r2SCAN meta-GGA predicts that Cr3TaS8 (R-3m) (remark: has imaginary modes; without LO-TO splitting) has a highest phonon wavenumber at q = 0 (without LO–TO splitting) of 385 cm-1.
GGA-PBEsol gives Ba₂CeTiO₆ (Fm-3m, No. 225) a magnetic moment of 0.00 μB per atom.